First-principles data

tetragonal Y5GaSe4 (I4/m, tetragonal)
functional: r2SCAN
magnetization M: 0.00 Bohr magnetons per atom